First-principles data

At the r2SCAN+U level, In1 Mn2 O6 Pa1 [R3] shows a principal EFG component V_zz at the In site of 1.75 ×10²¹ V/m², an EFG asymmetry parameter η at the In site of 0.00, an In quadrupolar coupling constant C_Q (absolute value) of 32.7 MHz and a highest zero-field quadrupole resonance frequency of the In nuclei of 5.46 MHz.